{"formula": "S4 Sr1 Y2", "sg": "#62", "case": "N dopant on a S site, 4c lattice site at (0.48, 0.25, 0.28) in reduced coordinates", "xc": "HSE06", "(+3/+2) defect level above the top of the valence band [eV]": 0.32, "(+3/+2) defect level below the bottom of the conduction band [eV]": 2.44}
{"formula": "digallium pentatelluride", "sg": "#36", "case": "As dopant on a Te site, Wyck. 4a, frac. coords. 0 0.24 0.27", "xc": "DD-RSH-CAM", "remark": "further charges may be stable", "(+1/-1) defect level above the top of the valence band [eV]": 0.14, "(+1/-1) defect level below the bottom of the conduction band [eV]": 1.14}
{"formula": "chalcopyrite-ordered GaSb0.5As0.5", "case": "O dopant on an As site", "xc": "r2SCAN+rVV10 with HSE06 band edges", "(+1/-1) defect level above the top of the valence band [eV]": 0.33, "(+1/-1) defect level below the bottom of the conduction band [eV]": 0.74}
{"formula": "Mg2GaSbN4", "sg": "Pmn21", "case": "Ga vacancy", "xc": "HSE06", "(+1/-1) defect level above the top of the valence band [eV]": 1.99, "(+1/-1) defect level below the bottom of the conduction band [eV]": 0.65}
{"formula": "Ba4 O10 Sn3", "sg": "#139", "case": "H in an interstitial position", "xc": "DD-RSH-CAM", "(+1/0) defect level above the top of the valence band [eV]": 4.40, "(+1/0) defect level below the bottom of the conduction band [eV]": 0.01}
{"formula": "Ti2Pt2SnSi", "sg": "Pm", "case": "Sn vacancy, site 1b at 0.37 0.5 0.62", "xc": "r2SCAN with HSE06 band edges", "remark": "further charges may be stable", "(+2/+1) defect level above the top of the valence band [eV]": 0.30, "(+2/+1) defect level below the bottom of the conduction band [eV]": 1.13, "(+1/0) defect level above the top of the valence band [eV]": 0.61, "(+1/0) defect level below the bottom of the conduction band [eV]": 0.82, "(0/-1) defect level above the top of the valence band [eV]": 0.76, "(0/-1) defect level below the bottom of the conduction band [eV]": 0.67}
{"formula": "fergusonite YNbO4", "sg": "C2/c", "case": "Nb on Y's site", "xc": "DD-RSH-CAM", "(+2/+1) defect level above the top of the valence band [eV]": 3.53, "(+2/+1) defect level below the bottom of the conduction band [eV]": 2.86, "(+1/0) defect level above the top of the valence band [eV]": 4.70, "(+1/0) defect level below the bottom of the conduction band [eV]": 1.69, "(0/-1) defect level above the top of the valence band [eV]": 5.08, "(0/-1) defect level below the bottom of the conduction band [eV]": 1.32}
{"formula": "ordered Mg0.5Zn0.5Se", "sg": "#115", "case": "Zn-on-Se antisite defect", "xc": "HSE06", "remark": "further charges may be stable", "(+4/+2) defect level above the top of the valence band [eV]": 0.33, "(+4/+2) defect level below the bottom of the conduction band [eV]": 2.61, "(+2/+1) defect level above the top of the valence band [eV]": 1.65, "(+2/+1) defect level below the bottom of the conduction band [eV]": 1.29, "(+1/0) defect level above the top of the valence band [eV]": 1.90, "(+1/0) defect level below the bottom of the conduction band [eV]": 1.04}
{"formula": "Be1 Te4 Zn3", "sg": "#121", "case": "Te-on-Zn antisite defect, Wyck. 2a, frac. coords. 0 0 0", "xc": "r2SCAN+rVV10 with HSE06 band edges", "(+2/+1) defect level above the top of the valence band [eV]": 0.07, "(+2/+1) defect level below the bottom of the conduction band [eV]": 2.71, "(+1/0) defect level above the top of the valence band [eV]": 0.55, "(+1/0) defect level below the bottom of the conduction band [eV]": 2.23, "(0/-1) defect level above the top of the valence band [eV]": 1.45, "(0/-1) defect level below the bottom of the conduction band [eV]": 1.33}
{"formula": "ferroelectric orthorhombic hafnium(IV) oxide", "case": "Ta dopant on a Hf site paired with a Sc dopant on a Hf site", "xc": "r2SCAN", "remark": "some electrons of Sc_Hf–Ta_Hf(-5) may be the host's own; Sc_Hf–Ta_Hf(-5) may not be converged; some electrons of Sc_Hf–Ta_Hf(-6) may be the host's own; Sc_Hf–Ta_Hf(-6) may not be converged", "(-5/-6) defect level above the top of the valence band [eV]": 5.04}
{"formula": "3R-tungsten(IV) sulfide", "case": "W self-interstitial", "xc": "DD-RSH-CAM", "remark": "further charges may be stable", "(+2/+1) defect level above the top of the valence band [eV]": 0.49, "(+2/+1) defect level below the bottom of the conduction band [eV]": 1.15, "(+1/0) defect level above the top of the valence band [eV]": 1.08, "(+1/0) defect level below the bottom of the conduction band [eV]": 0.55}
{"formula": "ordered AgTe0.5S1.5", "sg": "#9", "case": "S self-interstitial", "xc": "r2SCAN with HSE06 band edges", "(+2/+1) defect level above the top of the valence band [eV]": 0.19, "(+2/+1) defect level below the bottom of the conduction band [eV]": 2.09, "(+1/0) defect level above the top of the valence band [eV]": 0.77, "(+1/0) defect level below the bottom of the conduction band [eV]": 1.50, "(0/-1) defect level above the top of the valence band [eV]": 1.53, "(0/-1) defect level below the bottom of the conduction band [eV]": 0.74}
{"formula": "MgSnN2", "sg": "Pna21", "case": "interstitial N", "xc": "HSE06", "(+2/+1) defect level above the top of the valence band [eV]": 0.57, "(+2/+1) defect level below the bottom of the conduction band [eV]": 1.70, "(+1/0) defect level above the top of the valence band [eV]": 1.67, "(+1/0) defect level below the bottom of the conduction band [eV]": 0.60}
{"formula": "Cd3TeS2", "sg": "Fdd2", "case": "interstitial H", "xc": "DD-RSH-CAM", "(+1/-1) defect level above the top of the valence band [eV]": 1.88, "(+1/-1) defect level below the bottom of the conduction band [eV]": 0.21}
{"formula": "ordered Cd0.8Zn0.2S", "sg": "#160", "case": "S-on-Zn antisite defect", "xc": "DD-RSH-CAM", "remark": "further charges may be stable", "(+2/+1) defect level above the top of the valence band [eV]": 0.35, "(+2/+1) defect level below the bottom of the conduction band [eV]": 2.42, "(+1/0) defect level above the top of the valence band [eV]": 1.01, "(+1/0) defect level below the bottom of the conduction band [eV]": 1.76, "(0/-2) defect level above the top of the valence band [eV]": 2.43, "(0/-2) defect level below the bottom of the conduction band [eV]": 0.34}
{"formula": "O12 Sc6 W1", "sg": "#148", "case": "Nb dopant on a W site", "xc": "HSE06", "(+1/-1) defect level above the top of the valence band [eV]": 0.92, "(+1/-1) defect level below the bottom of the conduction band [eV]": 3.73}